{"formula": "tetragonal BiKSr", "sg": "P4/nmm, tetragonal", "xc": "DFT-PBEsol", "softest optical mode frequency at q = 0 (negative if unstable) [cm^-1]": 28.04, "strong-absorption onset (α = 10 μm⁻¹) [eV]": 1.677, "optical reflectivity at a wavelength of 589 nm [%]": 35.72, "index of refraction n for 589 nm light": 3.672, "extinction coefficient k at 589 nm": 1.012, "index of refraction n for 193 nm light": 0.750}